Simulation summary

With PET-OMAD-S (machine-learned potential), we obtain for ZnIn intermetallic (C2/m, No. 12) a conventional cell volume (Z = 2) of 81.14 Å³.

With r2SCAN+U, we obtain for the strontium zinc vanadium fluoride SrZnVF$_{6}$ (P312, No. 149) a conventional cell volume (Z = 1) of 130.5 Å³.

With optPBE-vdW, we obtain for C18H19Br2FeN6O3S2 (Cc) (remark: doubtful) a conventional cell volume of 2350 Å³ and a number of atoms in the cell of 204.

Calculations on Ge2 O6 Sn1 (C222, No. 21) with MACE-MPA-0 (machine-learned potential) yield a conventional cell volume (18 atoms) of 337.4 Å³.

With MACE-MPA-0+D3(BJ) (machine-learned potential), we obtain for Ga3 In9 S2 Se9 Te1 (P31m, No. 157) a conventional cell volume (Z = 1) of 686.2 Å³.

Calculations on the cesium oxide Cs$_{2}$O (R$\bar{3}$m, No. 166) with PBE yield a conventional cell volume (hexagonal axes, 9 atoms) of 351.9 Å³.

With r2SCAN, we obtain for B4 Ga1 P4 Sb1 (I$\bar{4}$, No. 82) a conventional cell volume (20 atoms) of 285.5 Å³.

Calculations on Br2 P1 (P$\bar{1}$, No. 2) with vdW-DF-C09 yield a conventional cell volume of 166.4 Å³ and a number of formula units Z of 2.